Calculated properties

KRb2Cu3P2 (R-3m, rhombohedral) / r2SCAN+rVV10 / volume of the unit cell (hexagonal axes, 24 atoms) 588.4 Å³